Calculated properties

MgZnScAlS₅ in P2₁/m was studied in optB86b-vdW, where its volume of the unit cell (Z = 2) equals 366.7 Å³ and its volume per atom equals 20.37 Å³.